Calculated properties

With r2SCAN+rVV10 with HSE06 band edges, we obtain for a F-on-O substitution in bismoclite (BiOCl) (in the growth environment that most promotes this defect) a defect formation energy at the valence band maximum (q = +1) of -2.53 eV, a defect formation energy at the valence band maximum (q = 0) of 1.04 eV and a defect formation energy at the valence band maximum (q = -1) of 5.16 eV.

With r2SCAN and HSE06, we obtain for Ca₂V₂O₇(O₂) (space group C2/c) a clamped-ion dielectric permittivity ε(∞) of 2.95, an ionic permittivity of 4.39, a RI of 1.72, a birefringence of 0.132, a below-gap reflectance of 0.070 and an electronic polarizability α_e of 18.4 Å³ per formula unit.

Calculations on amorphous Zr79Nb21 with r2SCAN (remark: a learned potential made the glass) yield a gravimetric density of 6.835 g/cm3, a mean coordination number ⟨r⟩ of 12.345, a mean bond length of 3.165 Å and a formation energy per atom (E_form) of 0.146 eV per atom.

With r2SCAN, we obtain for Zn2SiO4 (space group Fddd) a volumetric mass density of 4.99 g/cm3, a signed distance to the hull of all other phases (positive above) of 94 meV atom⁻¹ and a cohesive energy of 4.88 eV per atom. Measurements on Zn2SiO4 (willemite, R-3) find a density of 4 g/cm³ (specific gravity of mineral).

With r2SCAN, we obtain for V3GaC2 (space group P63/mmc) a V-3d N(E_F) per eV per V atom of 1.06, a Ga-4s N(E_F) per eV per Ga atom of 0.005, a Ga-4p N(E_F) per eV per Ga atom of 0.071 and a C-2p N(E_F) per eV per C atom of 0.066.

With r2SCAN, we obtain for Rh2VO6 (space group P321) a volume of 10.0 Å^3/atom.

With DD-RSH-CAM, we obtain for a F-on-Se substitution in Ge₃SeS₂ (space group P2₁/m) a charge-state transition level (+/−) referenced to the VBM of 0.65 eV and a charge-state transition level (+/−) under the CBM of 0.20 eV.

Calculations on SrTa₂O₆ (space group P4/mmm) with r2SCAN yield an elastic constant C11 of 455 GPa, an elastic constant C12 of 67.5 GPa, an elastic constant C13 of 118 GPa, an elastic constant C33 of 437 GPa, an elastic constant C44 of 60.5 GPa and an elastic constant C66 of 93.1 GPa.

Calculations on Ba2PtCu (space group R3m) (-0.75% biaxial strain in the (0001) plane) with r2SCAN+SOC yield a D(E) averaged from about 0.2 eV below to about 0.2 eV above E_F of 0.866 states/eV per atom, a mean Fermi velocity ⟨v_F⟩ of 3.168 10⁵ m/s, a total energy per atom referenced to zero strain of 1.067 meV atom⁻¹ and a mean in-plane stress (negative in compression) of -0.572 GPa.

With HSE06, we obtain for scheelite SrWO4 (space group I41/a) (remark: the highest of several in any direction) a zone-centre longitudinal optic mode frequency of 921 cm-1.

Calculations on AcCuTeO₆ (space group P312) with PBEsol yield a bulk modulus K of 129 GPa.

Calculations on AcCu₂GeSi (space group I4mm) with r2SCAN yield a reflectivity (450 nm) of 46 %, a reflectivity (550 nm) of 46 %, a reflectivity (633 nm) of 46 % and a reflectivity (650 nm) of 46 %.